Calculated properties

Task: estimate the r²SCAN+rVV10 result for the neutral antimony vacancy in LaSb₂ [No. 64] (lattice site 8e, (x, y, z) = (0.25, 0.37, 0.25), at the Sb-rich chemical potential).
Answer: unrelaxed E_form 1.44 eV

Task: estimate the r2SCAN result for the neutral manganese vacancy in Mn₃N [No. 38] (Wyckoff position 4c at (0.32, 0, 0.39), Mn-rich limit).
Answer: unrelaxed E_form 2.73 eV and change in total magnetization 3.8 μB

Task: estimate the r2SCAN result for the neutral manganese vacancy in Ga₂₉Mn₆ [No. 2] (Wyckoff 2i, x = 0.0, y = 0.34, z = 0.34, manganese-rich growth).
Answer: unrelaxed E_form 1.87 eV and change in total magnetization 1.5 μB

Q: What does r2SCAN give for the neutral strontium vacancy in Sn₂CaSrO₆ [No. 31] (Sr-rich)?
A: The unrelaxed E_form is 11.03 eV and the change in total magnetization is 2 μB.

Q: What does r2SCAN give for the neutral oxygen vacancy in La₄Si₂O₇Se₃ [No. 141] (Wyckoff 32i, x = 0.12, y = 0.11, z = 0.04, oxygen-rich growth)?
A: The unrelaxed E_form is 6.24 eV and the change in total magnetization is 0.0 μB.

Q: What does r2SCAN give for the neutral iridium vacancy in IrBaO₃ [No. 15] (Wyckoff position 8f (0.01, 0.34, 0.15), in the Ir-rich limit)?
A: The unrelaxed E_form is 3.38 eV and the change in total magnetization is 3.1 μB.

Q: What does r2SCAN give for the neutral silver vacancy in ZnAg₂SiO₄ [No. 82] (Wyckoff position 2c at (0, 0.5, 0.25), Ag-rich limit)?
A: The unrelaxed E_form is 1.28 eV and the change in total magnetization is 0.9 μB.

Task: estimate the r²SCAN+rVV10 result for the neutral silicon vacancy in ZrSiTe [No. 129] (Si-rich).
Answer: unrelaxed E_form 2.53 eV and change in total magnetization 0.0 μB